Simulation summary

ZnPtYb (space group Pnma); r2SCAN meta-GGA; reflectance at 450 nm 49 %; reflectance at 550 nm 55 %; reflectance at 633 nm 61 %; reflectance at 650 nm 61 %
GaCuFe2 (space group P4/mmm); r2SCAN meta-GGA; reflectance at 450 nm 53 %; reflectance at 550 nm 56 %; reflectance at 633 nm 57 %; reflectance at 650 nm 57 %
In2Pd5Sb (space group I4/mmm); r2SCAN meta-GGA; reflectance at 450 nm 45 %; reflectance at 550 nm 52 %; reflectance at 633 nm 58 %; reflectance at 650 nm 60 %
SnZnSc (space group P6_3/mmc); r2SCAN meta-GGA; reflectance at 450 nm 51 %; reflectance at 550 nm 50 %; reflectance at 633 nm 54 %; reflectance at 650 nm 55 %
Ni3Ca2P4 (space group P-4m2); r2SCAN meta-GGA; reflectance at 450 nm 36 %; reflectance at 550 nm 38 %; reflectance at 633 nm 31 %; reflectance at 650 nm 30 %
GaMnCrC (space group R3m); r2SCAN meta-GGA; reflectance at 450 nm 51 %; reflectance at 550 nm 53 %; reflectance at 633 nm 58 %; reflectance at 650 nm 56 %
Pt3RhSi4 (space group Pm); r2SCAN meta-GGA; reflectance at 450 nm 45 %; reflectance at 550 nm 42 %; reflectance at 633 nm 42 %; reflectance at 650 nm 42 %
Sc4Rh2PdAu (space group R-3m); r2SCAN meta-GGA; reflectance at 450 nm 30 %; reflectance at 550 nm 41 %; reflectance at 633 nm 59 %; reflectance at 650 nm 59 %